At the PET-MAD-S 1.6 (machine-learned potential) level, GeSnO4 (C2) shows a cell volume V of 449.3 Å³, a number of formula units Z of 4 and a volume per atom of 18.72 Å³. According to DFT (PBEsol), RbO2Cl (Cmcm) has a cell volume V of 317.4 Å³, a number of atoms in the cell of 16 and a volume per atom of 19.84 Å³. According to hybrid DFT (HSE06), Al2GeO5 (Cmcm) has a cell volume V (Z = 4) of 314.2 Å³ and a volume per atom of 9.820 Å³. According to DFT (r2SCAN), IrNi6Cu5 (Immm) (remark: doubtful) has a cell volume V (24 atoms) of 269.2 Å³. At the PET-OMAD-S (machine-learned potential) level, thallium potassium chloride (TlKCl2) (R-3m) shows a cell volume V (hexagonal axes, 12 atoms) of 373.5 Å³. At the DFT (PBEsol) level, SrBi (Cmcm) shows a cell volume V of 286.2 Å³ and a number of formula units Z of 4. According to WC, RbKZn2As2 (P-3m1) has a cell volume V of 160.9 Å³ and a number of formula units Z of 1. According to DFT (PBEsol), zinc indium gallium selenide (ZnInGaSe4) (I-4) has a cell volume V (14 atoms) of 348.3 Å³. At the DFT (r2SCAN) level, AgGaSn2 (P4/mmm) shows a cell volume V of 89.27 Å³ and a number of formula units Z of 1. At the PET-MAD-S 1.6+D3(BJ) (machine-learned potential) level, Li3LaCS (P3m1) shows a cell volume V (Z = 1) of 86.75 Å³ and a volume per atom of 14.46 Å³. According to DFT (r2SCAN), intermetallic Ca2AuZn4Ga3 (P-4m2) has a cell volume V (10 atoms) of 190.3 Å³ and a volume per atom of 19.03 Å³. According to DFT (PBEsol), HfZrCS (P63mc) has a cell volume V (8 atoms) of 118.0 Å³. At the DFT (PBE) level, B2SbP (P-4m2) shows a cell volume V (Z = 1) of 59.25 Å³. At the DFT (r2SCAN) level, lanthanum palladium gallium silicide (La3PdGa3Si2) (P-62m) shows a cell volume V (9 atoms) of 207.3 Å³. At the r²SCAN+D4 level, dichlorine hexaoxide ((ClO2)ClO4) (Cc) shows a cell volume V of 449.0 Å³ and a number of atoms in the cell of 32. According to DFT (PBE), zinc indium aluminum oxide (Zn2InAl3O8) (Cm) has a cell volume V (28 atoms) of 301.9 Å³. According to rigid-ion Morse (force field), MgZn3O4 (Amm2) has a cell volume V of 196.2 Å³ and a number of formula units Z of 2. At the DFT (PBEsol) level, intermetallic CaAgBi (P63/mmc) shows a cell volume V of 157.0 Å³ and a number of formula units Z of 2. According to SevenNet-0 (machine-learned potential), intermetallic Mg9InGa2 (P4/mmm) has a cell volume V of 256.2 Å³, a number of atoms in the cell of 12 and a volume per atom of 21.35 Å³. At the PBE+U level, lanthanum magnesium nickel oxide (La2MgNiO6) (R-3) shows a cell volume V (hexagonal axes) of 352.5 Å³, a number of atoms in the cell of 30 and a volume per atom of 11.75 Å³. At the vdW-DF3-opt2 level, potassium cadmium iodide (KCdI3) (R3c) shows a cell volume V (hexagonal axes, 30 atoms) of 1170 Å³. According to DFT (PBE), rock salt lanthanum monosulphide has a cell volume V (Z = 4) of 203.5 Å³ and a volume per atom of 25.44 Å³. At the DFT (PBEsol) level, BaNa2GeSSe3 (Cmm2) shows a cell volume V (Z = 4) of 820.5 Å³. At the hybrid DFT (HSE06) level, lithium titanium nitride (Li2TiN2) (P-4m2) shows a cell volume V (5 atoms) of 48.90 Å³. According to DFT (PBEsol), cubic barium difluoride (remark: doubtful) has a cell volume V (Z = 4) of 230.5 Å³ and a volume per atom of 19.21 Å³. According to DFT (r2SCAN), Nb2RuCu (P4/mmm) has a cell volume V of 60.61 Å³ and a number of atoms in the cell of 4. According to DFT (r2SCAN), Al5Sb3Te3 (Pmm2) has a cell volume V of 341.8 Å³ and a number of atoms in the cell of 11. At the PET-OMat-S (machine-learned potential) level, scandium selenide (ScSe2) (P-1) shows a cell volume V (6 atoms) of 149.2 Å³. At the DFT (PBEsol) level, BeGeAs2 (I-42d) shows a cell volume V of 313.1 Å³ and a number of atoms in the cell of 16. At the MACE-MPA-0 (machine-learned potential) level, Co2Pt3PdSi3 (Amm2) (remark: doubtful: it relaxed to a cell whose proportions differ from the given one's by over 8%) shows a cell volume V of 250.0 Å³ and a number of formula units Z of 2. At the SevenNet-l3i5 (machine-learned potential) level, magnesium zinc oxide (Mg3Zn2O5) (C2/m) shows a cell volume V of 197.3 Å³ and a number of atoms in the cell of 20. According to r²SCAN+rVV10, EuB2OF6 (P1) has a cell volume V of 108.8 Å³, a number of formula units Z of 1 and a volume per atom of 10.88 Å³.